Computed values

[r²SCAN] Nb₇O₁₂F₉ in R3̄, rhombohedral: volume of the unit cell (hexagonal axes, 84 atoms) = 1290 Å³
[r²SCAN] LaOsN3 in P21/c: unit cell volume (20 atoms) = 334.2 Å³
[r²SCAN] CsZnSb in P6̄m2, hexagonal: unit cell volume = 109.6 Å³, number of atoms in the cell = 3, volume per atom = 36.54 Å³
[HSE12] RuAl₂ in Pnma, orthorhombic: volume of the unit cell = 164.0 Å³, number of atoms in the cell = 12
[GGA-PBEsol] Na2SO3 in P21/c: unit-cell volume = 316.9 Å³, number of formula units Z = 4
[GGA-PBE] Sr₂AgAuP₂ in P6̄m2, hexagonal: unit cell volume = 142.0 Å³, number of atoms in the cell = 6
[MACE-MPA-0 (machine-learned potential)] Sn₅Si₉ in R3m, rhombohedral: cell volume V (hexagonal axes) = 1068 Å³, number of atoms in the cell = 42
[r²SCAN] ReGe₂ in C2/m, monoclinic: unit-cell volume (Z = 4) = 193.1 Å³, volume per atom = 16.09 Å³
[GGA-PBEsol] TiCu₂Al₅ in I4/mmm, tetragonal: volume of the conventional unit cell (16 atoms) = 227.0 Å³
[MACE-MPA-0 (machine-learned potential)] Hf3Nb3C4 in P3m1: cell volume V = 142.2 Å³, number of formula units Z = 1
[r²SCAN] Rb₂LiYSb₂ in P4̄m2, tetragonal: conventional cell volume = 218.8 Å³, number of formula units Z = 1, volume per atom = 36.47 Å³
[GGA-PBEsol] VMo₂ in Cmcm, orthorhombic: unit cell volume (Z = 4) = 173.7 Å³
[GGA-PBEsol] MgYIr2Ga2 in P-3m1: unit cell volume = 103.3 Å³, number of atoms in the cell = 6, volume per atom = 17.22 Å³
[r²SCAN] Sc₄ZrN₅ in I4/m, tetragonal: conventional cell volume (Z = 2) = 229.8 Å³
[rev-vdW-DF2] cyclodecasulfur (sulfur) in C2/c, monoclinic: cell volume = 999.2 Å³, number of atoms in the cell = 40, volume per atom = 24.98 Å³
[GGA-PBEsol] LaCa₄Mg in P4/mmm, tetragonal: unit-cell volume = 217.1 Å³, number of formula units Z = 1